When orthorhombic YMnSi₂ (No. 63) is calculated with r²SCAN+rVV10 (remark: the magnetic order is undecided), the magnetic moment is 0.00 μB/formula unit.

When orthorhombic YbTaO₂N (No. 62) is calculated with r²SCAN (remark: the magnetic order is undecided), the magnetic moment is 0.1 μB/formula unit.

When monoclinic C₄O₂S₄ (No. 14) is calculated with HSE06+D3, the magnetic moment is 0.00 μB/formula unit.

When NdAgSeTe (R-3m) is calculated with GGA-PBEsol (remark: another spin order may be lower), the magnetic moment is 3.0 μB/formula unit.

When Pt2HgCd (I4/mmm) is calculated with r²SCAN, the magnetic moment is 0.00 μB/formula unit.

When BaAl2O4 (P6322) is calculated with r²SCAN, the magnetic moment is 0.00 μB/formula unit.

When orthorhombic ErNiGeSi₂ (No. 65) is calculated with r²SCAN (remark: 4f moments left out), the magnetic moment is 0.00 μB/formula unit.

We ran r²SCAN on cubic Zr₄As₃ (No. 220) and found that its magnetic moment is 0.00 μB/formula unit.

We ran r²SCAN on 6H-perovskite Ba₃InRu₂O₉ and found that its magnetic moment is 0.00 μB/formula unit.

When rhombohedral POF₃ (No. 160) is calculated with r²SCAN+D4, the magnetic moment is 0.00 μB/formula unit.

We ran r²SCAN on triclinic ZnMo₂O₇ (No. 2) and found that its magnetic moment is 0.00 μB/formula unit.

We ran r²SCAN+rVV10 on Li6Zn2O5 (C2/m) and found that its magnetic moment is 0.00 μB/formula unit.

We ran HSEsol on BiCu8In4Al4Te15 (P1) and found that its magnetic moment is 0.33 μB/formula unit.

When rutile VO₂ (No. 136) is calculated with PBEsol+U, the magnetic moment is 1.00 μB/formula unit.

We ran r²SCAN+D4 on tetragonal CuAlGeS₄ (No. 82) and found that its magnetic moment is 0.00 μB/formula unit.

We ran r²SCAN on hexagonal NbV₆Sn₆ (No. 191) and found that its magnetic moment is 1.09 μB/formula unit.

We ran r²SCAN+rVV10 on orthorhombic ThRu₂P₂ (No. 62) and found that its magnetic moment is 0.00 μB/formula unit.

When NaFe6Ge6 (Immm) is calculated with r²SCAN, the magnetic moment is 0.00 μB/formula unit.

When CrRuSbO6 (P42nm) is calculated with r²SCAN+U, the magnetic moment is 1.00 μB/formula unit.

When triclinic Cu₄In₃AlSe₈ (No. 1) is calculated with r²SCAN+rVV10, the magnetic moment is 0.00 μB/formula unit.

When Mn5Se8 (C2/m) is calculated with HSEsol (remark: another spin order may be lower), the magnetic moment is 2.14 μB/formula unit.

When MgAgAs-type ScAuSn is calculated with r²SCAN, the magnetic moment is 0.00 μB/formula unit.

We ran r²SCAN+rVV10 on triclinic HgIO₃ (No. 2) and found that its magnetic moment is 0.00 μB/formula unit.

When tetragonal RePdPt₇Pb (No. 139) is calculated with r²SCAN, the magnetic moment is 0.00 μB/formula unit.

When orthorhombic MgVPBr (No. 25) is calculated with WC (remark: another spin order may be lower), the magnetic moment is 2.97 μB/formula unit.

When monoclinic LaVOS₂ (No. 12) is calculated with r²SCAN, the magnetic moment is 0.00 μB/formula unit.

When hexagonal Ca₂MgO₃ (No. 194) is calculated with r²SCAN, the magnetic moment is 0.00 μB/formula unit.

When cubic CuCl (No. 215) is calculated with r²SCAN+rVV10, the magnetic moment is 0.00 μB/formula unit.

When Ca8La8MnFe8Ta7O48 (P1) is calculated with r²SCAN+U (remark: the magnetic order is undecided), the magnetic moment is 2.00 μB/formula unit.

When orthorhombic Sr₂CaAg (No. 62) is calculated with r²SCAN, the magnetic moment is 0.00 μB/formula unit.

When BaCu2(TeO3)2Cl2 (P21) is calculated with r²SCAN+U, the magnetic moment is 0.00 μB/formula unit.

We ran PBE+U on monoclinic Ca₂Mn₃O₈ (No. 12) (remark: not the ground state) and found that its magnetic moment is 9.00 μB/formula unit.